compound & space group & method & unit cell volume (50 atoms) [Å³] \\
\hline
Hf12N13 & I4/m & DFT (r2SCAN) & 596.0 \\